DFT results

cubic Li6PO5F in F-43m was studied in DFT-r2SCAN, where its frequency of the lowest Γ-point optical mode (negative values denote imaginary frequencies) equals -200.3 1/cm, its mean high-frequency relative permittivity equals 2.328, its directionally averaged long-wavelength refractive index equals 1.526 and its birefringence (n_e − n_o) equals 0.000.
orthorhombic Al8GeO14 in Pmc2_1 was studied in DFT-r2SCAN, where its net magnetization equals 0.0 Bohr magnetons per atom.
Within DFT-PBEsol, rhombohedral LiScPb2O6 in R3 is found to have a frequency of the lowest Γ-point optical mode (negative values denote imaginary frequencies) of 118.3 1/cm.
Within DFT-r2SCAN, monoclinic Fe3NiAs4 in Pm is found to have a V/N of 14 Å³/atom.
tetragonal VMo2 in I4/mmm was studied in DFT-r2SCAN, where its electron occupation of the 3d subshell per vanadium atom equals 3.8, its band center ε_3d − E_F of occupied V states equals -1.83 eV, its electron occupation of the 4d subshell per molybdenum atom equals 5.3 and its band center ε_4d − E_F of occupied Mo states equals -2.49 eV.
Within r2SCAN with HSE06 band edges, interstitial H in Ru2Ge3 in Pbcn (in the growth that favours it most) is found to have a midgap formation energy of 1.43 eV.
monoclinic In2S3 in C2/m was studied in r2SCAN+rVV10, where its electron effective mass m_e* along the b direction equals 0.19 m₀, its effective electron mass at 14° to the c direction equals 0.21 m₀ and its effective electron mass at 14° to the a* axis equals 0.28 m₀.
FeTaO4 in Cmmm was studied in r2SCAN+U, where its antiferromagnetic ordering temperature equals 64 K, its magnetic transition temperature (MFA) equals 82 K, its T_CW equals -65 K, its width of the magnon spectrum equals 11 meV, its maximum spin-wave velocity equals 5.8 km s⁻¹ and its lowest magnon propagation speed equals 2.9 km s⁻¹. Experimentally, FeTaO4 (P42/mnm) has a Néel temperature of 180 K and a Curie-Weiss temperature of -456 K.
Within DFT-r2SCAN, the (001) pseudobrookite-type Ti3O5 surface (slab: large) is found to have an E_ads of CO (r2SCAN) of -1.124 eV.
Within r2SCAN+rVV10, monoclinic Tl2PbCeS4 in P2/m is found to have an average Bader volume of Tl of 30.3 Å³, an average Bader volume of Pb of 24.1 Å³, an average Bader volume of Ce of 18.9 Å³ and an average Bader volume of S of 28.8 Å³.
Within DFT-r2SCAN, Ti6Bi2O in C2/m is found to have a ΔE_f of -0.7 eV per atom.
rhombohedral AgSn2 in R-3m was studied in DFT (LDA), where its ΔE_f equals 0.0 eV per atom.
triclinic C10H18N8NiO2 in P-1 was studied in r2SCAN+rVV10, where its electron band mass equals 4.20 m₀.
tetragonal Y4MgAg5 in P4/mmm was studied in DFT-r2SCAN, where its ΔE_f equals -0.3 eV per atom.
an orthorhombic PbO (100)/cubic AlP (110) stack was studied in r2SCAN+rVV10, where its interfacial work of separation equals 0.29 J/m2, its shortest distance across the interface equals 3.44 Å and its interface dipole (ID) equals -0.29 eV.
Within HSE06 + spin-orbit coupling, p-type carriers in rhombohedral K2Zr(BO3)2 in R-3m is found to have a maximum power factor per unit relaxation time (PF/τ) at 300 K of 9.3 ×10¹⁰ W/(m K² s), a maximum power factor per unit relaxation time (PF/τ) at 600 K of 18 ×10¹⁰ W/(m K² s) and a maximum power factor per unit relaxation time (PF/τ) at 900 K of 27 ×10¹⁰ W/(m K² s).